{"compound": "β1-Cu3Al", "space_group": "Fm-3m", "method": "r2SCAN meta-GGA", "mean Bader basin volume V_Bader of Cu [Å^3]": 13.7, "mean Bader basin volume V_Bader of Al [Å^3]": 7.2}
{"compound": "CaLaAgS₃ (calcium lanthanum silver sulfide)", "space_group": "Pnma", "method": "r2SCAN meta-GGA", "mean Bader basin volume V_Bader of Ag [Å^3]": 19.8, "mean Bader basin volume V_Bader of Ca [Å^3]": 14.2, "mean Bader basin volume V_Bader of La [Å^3]": 21.1, "mean Bader basin volume V_Bader of S [Å^3]": 27.8}
{"compound": "Na₂SrCeCl₈ (sodium strontium cerium chloride)", "space_group": "P2/m", "method": "r2SCAN+rVV10", "mean Bader basin volume V_Bader of Na [Å^3]": 9.4, "mean Bader basin volume V_Bader of Sr [Å^3]": 19.3, "mean Bader basin volume V_Bader of Ce [Å^3]": 17.6, "mean Bader basin volume V_Bader of Cl [Å^3]": 35.5}
{"compound": "ZnCr₂O(PO₄)₂", "space_group": "Pnma", "method": "r2SCAN+U", "mean Bader basin volume V_Bader of Zn [Å^3]": 10.4, "mean Bader basin volume V_Bader of Cr [Å^3]": 7.8, "mean Bader basin volume V_Bader of P [Å^3]": 2.7, "mean Bader basin volume V_Bader of O [Å^3]": 13.7}